Simulation summary

When Ni4AuSn3 [P4/mmm] is calculated with OFR2, the calculated E_gap is 0.0 eV.
We ran DFT-r2SCAN on CoGaAl2 [C2/m] and found that its net magnetization is 0.0 μ_B/atom.
We ran r²SCAN+SOC on Ru2In3Pb [No. 69] and found that its DOS within ~0.4 eV of EF is 0.528 states/eV per atom.
When Cu2C3S3 [No. 2] is calculated with DFT-PBEsol, the DOS within ~0.4 eV of EF is 0.222 states/eV per atom.
We ran DFT-HSE06 on Ga3AlP3Sb [No. 160] and found that its calculated minimum direct band gap is 0.649 eV.
When Mg14GaSn [Amm2] is calculated with DFT-r2SCAN, the Im ε_inter at ħω = 0.5 eV is 205, the Im ε_inter at ħω = 0.75 eV is 146, the Im ε_inter at ħω = 1 eV is 75, the Im ε_inter at ħω = 1.25 eV is 45, the Im ε_inter at ħω = 1.5 eV is 27 and the Im ε_inter at ħω = 2 eV is 13.
We ran DFT-r2SCAN on CaZn6Ga6 [Immm] and found that its ρλ along the worst axis is 14.4 ×10⁻¹⁶ Ω m².
We ran DFT-r2SCAN on Zr3O3N2 [No. 36] (calculated at 300 K) and found that its a-axis phonon thermal conductivity κph is 11 W/mK, its b-direction phonon thermal conductivity kph is 8.1 W/mK and its lattice thermal conductivity along the c axis is 11 W/mK.